Crystal	Symmetry	Functional	Maximum dynamically screened moment of a d shell in the paramagnetic state [μB]	Maximum equal-time d-shell moment [μB]
hexagonal MnNi6Ga	No. 187	PBEsol+DMFT	3.521	3.688